crystal  space group  theory  result
BaSiO3  P212121, No. 19  GGA-PBEsol  volume of the conventional unit cell (Z = 4) 315.9 Å³
Sc3SiN2  P63/mmc, No. 194  r²SCAN  conventional cell volume 165.5 Å³; number of atoms in the cell 12
Ga2Al3Sb4As  R3m  GGA-PBE  unit cell volume (hexagonal axes, 30 atoms) 862.9 Å³
CdAg3  P-6m2, No. 187  LDA  unit cell volume 66.75 Å³; number of atoms in the cell 4
Tl2HgTe2  Pbam, No. 55  r2SCAN+rVV10  conventional cell volume 342.1 Å³; number of atoms in the cell 10; volume per atom 34.21 Å³
AcMnAsO6  P312  r2SCAN+U  volume of the conventional unit cell (Z = 1) 115.4 Å³
HfSbS4  C2/m, No. 12  r2SCAN+rVV10  conventional cell volume 278.6 Å³; number of formula units Z 2
WAlN2  P3m1, No. 156  GGA-PBEsol  cell volume (Z = 1) 44.20 Å³; volume per atom 11.05 Å³
LiTa3O8  Cmmm, No. 65  HSE06  unit cell volume (24 atoms) 274.1 Å³
Zr3N  R-3c  r²SCAN  unit-cell volume (hexagonal axes, Z = 6) 438.0 Å³; volume per atom 18.25 Å³
Mn2Fe(CN)6  P-31m, No. 162  r²SCAN  unit cell volume (15 atoms) 199.3 Å³; volume per atom 13.29 Å³
Pb2ZrSnO6  R3m, No. 160  PW91  conventional cell volume (hexagonal axes) 442.7 Å³; number of atoms in the cell 30
pyrophanite (MnTiO3)  R-3, No. 148  rigid-ion Morse (force field)  unit cell volume (hexagonal axes) 336.5 Å³; number of formula units Z 6
K3MoCl6  Fm-3m, No. 225  GGA-PBEsol  unit cell volume 1185 Å³; number of atoms in the cell 40
Sr5Mg6Hg4P10  C2/m  r²SCAN  cell volume (50 atoms) 1174 Å³
B2 TaW  -  GGA-PBE  unit cell volume 34.14 Å³; number of atoms in the cell 2
argutite (GeO2)  -  rev-vdW-DF2  volume of the unit cell 57.36 Å³; number of formula units Z 2; volume per atom 9.560 Å³
HfPtSSe3  Cm, No. 8  r2SCAN+D3(BJ)  unit cell volume (12 atoms) 270.1 Å³; volume per atom 22.51 Å³
Al  Fm-3m  GGA-PBEsol  volume of the unit cell (4 atoms) 64.17 Å³; volume per atom 16.04 Å³
In2Al2GaAs5  C2, No. 5  PET-MAD-S 1.6 (machine-learned potential)  unit cell volume 498.4 Å³; number of formula units Z 2
Zr(SCN)2S  C2/m, No. 12  r2SCAN+rVV10  unit cell volume 713.9 Å³; number of formula units Z 4
BaIr  P63/mmc  GGA-PBE  cell volume V 122.8 Å³; number of atoms in the cell 4
Ta3W5  Im-3m, No. 229  OFR2  cell volume (16 atoms) 261.7 Å³
IrSi3P3  P21, No. 4  r²SCAN  unit-cell volume (Z = 4) 466.5 Å³